Simulation summary

- NbKO<sub>2</sub>S [No. 99]: PET-OMat-S (machine-learned potential) conventional cell volume 96.05 Å³, number of formula units Z 1
- Rh<sub>2</sub>SrSi<sub>2</sub> [No. 139]: r2SCAN volume of the conventional unit cell 179.9 Å³, number of atoms in the cell 10, volume per atom 17.99 Å³
- HfFe<sub>8</sub>Mn<sub>7</sub>La<sub>8</sub>Ca<sub>8</sub>O<sub>48</sub> [No. 1]: r2SCAN+U volume of the conventional unit cell (Z = 1) 918.4 Å³
- VTaN<sub>2</sub> [No. 174]: SevenNet-0 (machine-learned potential) unit-cell volume 127.6 Å³, number of formula units Z 3
- InCuAg [No. 139]: PET-MAD-S 1.6 (machine-learned potential) cell volume 214.2 Å³, number of atoms in the cell 12, volume per atom 17.85 Å³
- Ru<sub>4</sub>Ir<sub>2</sub>MoW [No. 38]: PBEsol volume of the conventional unit cell 223.0 Å³, number of formula units Z 2
- Sn4Ge3Si3 [Imm2]: r2SCAN unit cell volume 529.5 Å³, number of atoms in the cell 20, volume per atom 26.47 Å³
- Si<sub>3</sub>GeSn<sub>2</sub> [No. 156]: rev-vdW-DF2 unit-cell volume 153.2 Å³, number of formula units Z 1, volume per atom 25.54 Å³
- ZnPtU [No. 62]: r2SCAN unit cell volume 235.4 Å³, number of atoms in the cell 12
- ErMn4Fe2Sn6 [Cmm2]: r2SCAN unit cell volume 483.3 Å³, number of atoms in the cell 26, volume per atom 18.59 Å³
- IrNa<sub>4</sub>O<sub>4</sub> [No. 87]: r2SCAN unit cell volume (Z = 2) 237.4 Å³
- Mg2STe [I-42d]: r2SCAN cell volume 442.9 Å³, number of atoms in the cell 16, volume per atom 27.68 Å³
- PbSn<sub>2</sub>Si<sub>5</sub> [No. 35]: PBE volume of the unit cell (16 atoms) 419.7 Å³
- NiRh2Pd [P4/mmm]: r2SCAN volume of the unit cell 53.92 Å³, number of formula units Z 1
- BiCdAsO<sub>5</sub> [No. 2]: MACE-MPA-0 (machine-learned potential) conventional cell volume 247.0 Å³, number of formula units Z 2, volume per atom 15.43 Å³
- PdAlO4 [I41md]: r2SCAN unit-cell volume 234.2 Å³, number of atoms in the cell 24
- GaZnCu<sub>2</sub>Ca [No. 44]: r2SCAN conventional cell volume 174.9 Å³, number of formula units Z 2
- RuNbCN [P-6m2]: PBEsol conventional cell volume (Z = 1) 47.28 Å³, volume per atom 11.82 Å³
- WMgO<sub>4</sub> [No. 63]: PBEsol+U volume of the unit cell 320.0 Å³, number of formula units Z 4
- AuCu2 [P-3m1]: EAM (force field) unit-cell volume (3 atoms) 39.49 Å³
- RhZrB [No. 189]: PBE unit-cell volume 243.0 Å³, number of formula units Z 6
- Pd<sub>3</sub>Hf<sub>5</sub> [No. 123]: PBEsol cell volume V (8 atoms) 148.8 Å³, volume per atom 18.60 Å³
- C<sub>2</sub>H<sub>6</sub>Br<sub>2</sub>SSe [No. 14]: HSE06+D3(BJ) unit cell volume 706.0 Å³, number of formula units Z 4
- Co<sub>5</sub>WTa<sub>2</sub> [No. 47]: r2SCAN unit-cell volume 100.4 Å³, number of formula units Z 1